compound  space group  case  functional  remark  result
h-boron nitride  P63/mmc, #194  N_B defect  r2SCAN+rVV10 with HSE06 band edges  further charges may be stable  ZPL position for electron capture by a center of charge +1 3.63 eV; Franck-Condon shift dFC for capture of an electron by a center of charge +1 0.93 eV; mean phonon energy ħω for electron capture at q = +1 85 meV; lower bound to the Huang-Rhys S factor for electron capture at a centre in charge state +1 11.0; classical electron capture barrier ΔEb (initial charge +1) 1.96 eV; Eem (radiative e⁻ capture, initial charge +1) 2.70 eV
tungsten(IV) sulfide  P-6m2, #187  W_S defect, 2h position, fractional coordinates 1/3, 2/3, 0.08  r2SCAN+rVV10 with HSE06 band edges  -  ZPL position for electron capture by a center of charge +1 0.88 eV; Franck-Condon shift dFC for capture of an electron by a center of charge +1 0.12 eV; mean phonon energy ħω for electron capture at q = +1 17 meV; Eem (radiative e⁻ capture, initial charge +1) 0.76 eV; emission linewidth at room temperature for electron capture by the +1 charge state 0.19 eV
CdBeSe2 (cadmium beryllium selenide)  Pna21, #33  Li_Be defect  r2SCAN with HSE06 band edges  further charges may be stable  ZPL position for electron capture by a center of charge 0 2.33 eV; Franck-Condon shift dFC for capture of an electron by a center of charge 0 0.46 eV; mean phonon energy ħω for electron capture at q = 0 34 meV; lower bound to the Huang-Rhys S factor for electron capture at a centre in charge state 0 13.5; classical electron capture barrier ΔEb (initial charge 0) 1.94 eV; Eem (radiative e⁻ capture, initial charge 0) 1.88 eV
dysprosium(III) oxide  Ia-3, #206  C_O defect  DFT-HSE06  -  ZPL position for electron capture by a center of charge +3 2.87 eV; Franck-Condon shift dFC for capture of an electron by a center of charge +3 1.71 eV; Eem (radiative e⁻ capture, initial charge +3) 1.16 eV; emission linewidth at room temperature for electron capture by the +3 charge state 0.74 eV
Bi2Se2S  Pnma, #62  S_Bi defect, Wyckoff site 4c, atomic coordinates 0.01, 0.25, 0.17  r2SCAN+rVV10 with HSE06 band edges  -  no-phonon line energy for hole trapping by the defect in charge state 0 1.00 eV; Franck–Condon relaxation energy on hole trapping by the 0 charge state 0.73 eV
Rb6InP3S14  C2/c, #15  Cl_S defect, Wyckoff position 8f (0.07, 0.05, 0.35)  r2SCAN+rVV10 with HSE06 band edges  -  no-phonon line energy for hole trapping by the defect in charge state 0 1.59 eV; crossing-point barrier for nonradiative multiphonon hole capture by the center in charge state 0 0.02 eV
Mg3MoN4 (magnesium molybdenum nitride)  Pmn21, #31  Mg_i defect  r2SCAN with HSE06 band edges  further charges may be stable  no-phonon line energy for hole trapping by the defect in charge state +1 3.07 eV; avg. phonon energy (h⁺ capture at q = +1) 78 meV; vertical emission energy for radiative hole capture by the +1 state 2.48 eV
bismuth triselenide  C2/m, #12  Sn_Bi defect, 4i site at (0.02, 0, 0.29)  r2SCAN+rVV10 with HSE06 band edges  further charges may be stable  no-phonon line energy for hole trapping by the defect in charge state -1 0.51 eV; Franck–Condon relaxation energy on hole trapping by the -1 charge state 0.22 eV; avg. phonon energy (h⁺ capture at q = -1) 13 meV; lower bound on the HR factor for hole capture at charge -1 17.0; crossing-point barrier for nonradiative multiphonon hole capture by the center in charge state -1 0.09 eV; vertical emission energy for radiative hole capture by the -1 state 0.29 eV
dirubidium disulfide  P-62m, #189  H_i defect  r2SCAN+rVV10 with HSE06 band edges  -  ZPL position for electron capture by a center of charge 0 1.34 eV; Franck-Condon shift dFC for capture of an electron by a center of charge 0 0.79 eV; mean phonon energy ħω for electron capture at q = 0 28 meV; lower bound to the Huang-Rhys S factor for electron capture at a centre in charge state 0 28.2; classical electron capture barrier ΔEb (initial charge 0) 0.10 eV; Eem (radiative e⁻ capture, initial charge 0) 0.55 eV
ABW-type RbAlSiO4  -  Ti_Al defect  r2SCAN with HSE06 band edges  -  no-phonon line energy for hole trapping by the defect in charge state 0 4.52 eV; Franck–Condon relaxation energy on hole trapping by the 0 charge state 1.61 eV; avg. phonon energy (h⁺ capture at q = 0) 81 meV; crossing-point barrier for nonradiative multiphonon hole capture by the center in charge state 0 1.31 eV; vertical emission energy for radiative hole capture by the 0 state 2.91 eV; 300 K emission peak width (FWHM) for capture of a VBM hole by the 0 charge state 0.89 eV
lanthanum oxyselenide  P-3m1, #164  Tm_La defect  r2SCAN with HSE06 band edges  -  no-phonon line energy for hole trapping by the defect in charge state -1 3.08 eV; avg. phonon energy (h⁺ capture at q = -1) 44 meV; vertical emission energy for radiative hole capture by the -1 state 2.37 eV
Cu2CdSiSeS3  Cm, #8  Cr_Cu defect  r2SCAN with HSE06 band edges  further charges may be stable  ZPL position for electron capture by a center of charge +1 1.06 eV; Franck-Condon shift dFC for capture of an electron by a center of charge +1 0.16 eV; mean phonon energy ħω for electron capture at q = +1 38 meV; lower bound to the Huang-Rhys S factor for electron capture at a centre in charge state +1 4.2; classical electron capture barrier ΔEb (initial charge +1) 1.28 eV; Eem (radiative e⁻ capture, initial charge +1) 0.90 eV
IGZO  R3m, #160  Na_Zn defect  r2SCAN with HSE06 band edges  further charges may be stable  ZPL position for electron capture by a center of charge 0 2.14 eV; mean phonon energy ħω for electron capture at q = 0 55 meV; Eem (radiative e⁻ capture, initial charge 0) 1.52 eV
NaErO2 (sodium erbium oxide)  C2/c, #15  Cl_O defect, Wyckoff position 8f (0.21, 0.44, 0.21)  r2SCAN with HSE06 band edges  further charges may be stable  no-phonon line energy for hole trapping by the defect in charge state 0 5.25 eV; Franck–Condon relaxation energy on hole trapping by the 0 charge state 0.96 eV; avg. phonon energy (h⁺ capture at q = 0) 49 meV; lower bound on the HR factor for hole capture at charge 0 19.4; crossing-point barrier for nonradiative multiphonon hole capture by the center in charge state 0 4.79 eV; vertical emission energy for radiative hole capture by the 0 state 4.29 eV
Sc11Nb3O24 (scandium niobium oxide)  P1, #1  Mg_Sc defect, Wyckoff site 1a, x = 0.02, y = 0.8, z = 0.68  r2SCAN with HSE06 band edges  further charges may be stable  ZPL position for electron capture by a center of charge 0 3.87 eV; Franck-Condon shift dFC for capture of an electron by a center of charge 0 1.20 eV; mean phonon energy ħω for electron capture at q = 0 57 meV; lower bound to the Huang-Rhys S factor for electron capture at a centre in charge state 0 20.9; classical electron capture barrier ΔEb (initial charge 0) 1.49 eV; Eem (radiative e⁻ capture, initial charge 0) 2.67 eV
AcSF  P4/nmm  Fe on Ac's site  r2SCAN with HSE06 band edges  -  ZPL position for electron capture by a center of charge 0 1.56 eV; Franck-Condon shift dFC for capture of an electron by a center of charge 0 0.97 eV; mean phonon energy ħω for electron capture at q = 0 20 meV; lower bound to the Huang-Rhys S factor for electron capture at a centre in charge state 0 48.4; classical electron capture barrier ΔEb (initial charge 0) 0.09 eV; Eem (radiative e⁻ capture, initial charge 0) 0.58 eV
Tb3CuSnS7 (terbium copper tin sulfide)  P63, #173  V_S defect, Wyckoff site 6c, atomic coordinates 0.08, 0.56, 0.26  r2SCAN with HSE06 band edges  further charges may be stable  ZPL position for electron capture by a center of charge +2 1.52 eV; classical electron capture barrier ΔEb (initial charge +2) 0.02 eV
ordered Mg0.75Cd0.25Te  P-4m2, #115  V_Cd defect  r2SCAN+rVV10 with HSE06 band edges  further charges may be stable  ZPL position for electron capture by a center of charge -1 1.32 eV; Franck-Condon shift dFC for capture of an electron by a center of charge -1 0.42 eV; mean phonon energy ħω for electron capture at q = -1 20 meV; lower bound to the Huang-Rhys S factor for electron capture at a centre in charge state -1 20.3; classical electron capture barrier ΔEb (initial charge -1) 0.50 eV; Eem (radiative e⁻ capture, initial charge -1) 0.91 eV
CaY2ZrO6 (calcium yttrium zirconium oxide)  R3, #146  F_O defect, on the 9b lattice site at 0.06, 0.67, 0.27  r2SCAN with HSE06 band edges  further charges may be stable  no-phonon line energy for hole trapping by the defect in charge state 0 5.22 eV; Franck–Condon relaxation energy on hole trapping by the 0 charge state 1.07 eV; avg. phonon energy (h⁺ capture at q = 0) 67 meV; lower bound on the HR factor for hole capture at charge 0 16.1; crossing-point barrier for nonradiative multiphonon hole capture by the center in charge state 0 4.00 eV; vertical emission energy for radiative hole capture by the 0 state 4.14 eV
barium magnesium carbonate  R-3, #148  F_O defect  r2SCAN with HSE06 band edges  -  no-phonon line energy for hole trapping by the defect in charge state 0 3.21 eV; crossing-point barrier for nonradiative multiphonon hole capture by the center in charge state 0 0.00 eV
BaLa2PtO5  P4/mbm  Pt vacancy  r2SCAN with HSE06 band edges  further charges may be stable  ZPL position for electron capture by a center of charge -1 3.11 eV; Franck-Condon shift dFC for capture of an electron by a center of charge -1 0.56 eV; mean phonon energy ħω for electron capture at q = -1 72 meV; lower bound to the Huang-Rhys S factor for electron capture at a centre in charge state -1 7.8; classical electron capture barrier ΔEb (initial charge -1) 2.92 eV; Eem (radiative e⁻ capture, initial charge -1) 2.55 eV
BeCdSn2As4 (beryllium cadmium tin arsenide)  I-4, #82  V_As defect  r2SCAN+rVV10 with HSE06 band edges  further charges may be stable  ZPL position for electron capture by a center of charge 0 0.53 eV; Franck-Condon shift dFC for capture of an electron by a center of charge 0 0.18 eV; mean phonon energy ħω for electron capture at q = 0 22 meV; lower bound to the Huang-Rhys S factor for electron capture at a centre in charge state 0 8.1; classical electron capture barrier ΔEb (initial charge 0) 0.17 eV; Eem (radiative e⁻ capture, initial charge 0) 0.35 eV
NaP15  P-1  O on P's site, site 2i at 0.11 0.91 0.35  r2SCAN+rVV10 with HSE06 band edges  -  no-phonon line energy for hole trapping by the defect in charge state 0 1.30 eV; crossing-point barrier for nonradiative multiphonon hole capture by the center in charge state 0 0.01 eV
HgZn3Te4  Pmn21  Te on Hg's site  r2SCAN+rVV10 with HSE06 band edges  further charges may be stable  no-phonon line energy for hole trapping by the defect in charge state -2 1.11 eV; Franck–Condon relaxation energy on hole trapping by the -2 charge state 0.45 eV; vertical emission energy for radiative hole capture by the -2 state 0.65 eV; 300 K emission peak width (FWHM) for capture of a VBM hole by the -2 charge state 0.36 eV